Calculated properties

According to r2SCAN meta-GGA, Nb2Ga3Si (Fddd) has a ρ_calc of 7.396 g/cm³, an average nearest-neighbour interatomic distance of 2.641 Å, a lattice constant a of 5.299 Å, a lattice parameter b of 8.583 Å, a cell length c of 16.71 Å and a ⟨d⟩ from the Nb site to its 10 NNs of 2.805 Å.
At the r2SCAN meta-GGA level, AgBi2O4 (P4/ncc) shows a mean force-constant self-term for Ag of 225 N/m, a mean force-constant self-term for Bi of 213 N/m and a mean force-constant self-term for O of 143 N/m.